Task: estimate the r2SCAN+rVV10 result for a sheet of Bi2O2ClBr (P4mm) (N = 2 layers).
Answer: cleaving energy 0.37 J/m^2

Q: What does HSE06+D3 give for a sheet of RhInF6 (C2/m) (N = 3 layers)?
A: The cleaving energy is 0.22 J/m^2.